{"formula": "Th2Np2N7", "sg": "Fd-3m", "xc": "r²SCAN", "V/N [Å^3/atom]": 15}